With PBEsol+DMFT, we obtain for Fe9Al2Si (P-3m1) a Sommerfeld coefficient γ of 340.1 mJ/(mol K²). With PBEsol+DMFT, we obtain for Ti2CO (P-3m1) (on the lattice of Ti2CN) a Sommerfeld coefficient γ of 6.480 mJ/(mol K²). Calculations on TiCoAl5 (P4/mmm) with PBEsol+DMFT yield a Sommerfeld coefficient γ of 7.126 mJ/(mol K²). With PBEsol+DMFT, we obtain for the (101) surface of CaPd2Au4 (I4/mmm) (8.4 Å film) a Sommerfeld coefficient γ of 4.431 mJ/(mol K²).